formula; symmetry; system; functional; remark; result
LaInSi2; P-3m1; biaxial ε∥ = -3%, (11-20) plane; DFT-PBEsol; -; lowest zone-center optical phonon frequency (negative if imaginary) 63.50 cm⁻¹
FrK2Au3Bi2; R-3m; -; r2SCAN+rVV10; -; "E_above_hull 0.0 meV/atom; calculated density 8.38 g cm⁻³; heat of formation with spin-orbit effects included -0.391 eV/atom"
Y3IrSi3; C2/m; -; DFT-r2SCAN; -; "per-atom electron population of the occupied Y(4d) states 2.2; centroid of the occupied Y 4d PDOS (EF = 0) -2.29 eV; per-atom electron population of the occupied Ir(5d) states 8.1; centroid of the occupied Ir 5d PDOS (EF = 0) -3.40 eV; per-atom electron population of the occupied Si(3p) states 2.9; centroid of the occupied Si 3p PDOS (EF = 0) -3.16 eV"
Sc2Ir2Ga; Immm; -; DFT-r2SCAN; -; "real part of the dielectric constant at a wavelength of 633 nm 3.3; Im(ε) at 633 nm 12"
C3H6BrLiN2; P21/c; -; DFT-HSE06; -; calculated bandgap 5.82 eV
Cu2GeTe2S; Imm2; -; r2SCAN+rVV10; "without scattering by electrons; metallic, and in good metals electrons carry most of the heat; the lattice part leaves out scattering by electrons, so may be too high"; "r2SCAN phonon thermal conductivity in the a direction at 300 K from Boltzmann transport theory 3.42 W/mK; component of the lattice thermal conductivity tensor along b at 300 K (DFT-r2SCAN, BTE) 4.23 W/mK; c-axis κ_lat at 300 K from first-principles Boltzmann transport (r²SCAN) 3.83 W/mK; directionally averaged lattice thermal conductivity κl at 300 K for a monoisotopic composition (Peierls–Boltzmann equation, r2SCAN) 3.88 W/mK; lattice thermal conductivity along the most conductive direction at 300 K (BTE, r2SCAN) 4.23 W/mK"
magnesium silicon phosphide; Pna21; (010) surface plane, P termination above MgSi; DFT-r2SCAN; -; surface energy per unit area 0.77 J m-2
Dy2O3; Ia-3; interstitial Mo; DD-RSH-CAM; further charges may be stable; "zero-phonon line for hole capture in charge state +2 4.08 eV; reorganization energy for hole capture by the q = +2 defect 1.07 eV; average vibrational quantum for hole capture by a center of charge +2 56 meV; lower-bound estimate of the Huang–Rhys parameter S for hole trapping in charge state +2 19.1; classical barrier for nonradiative hole capture in charge state +2 2.12 eV; photoluminescence peak energy for radiative recombination of a valence-band hole with the defect in charge state +2 3.01 eV"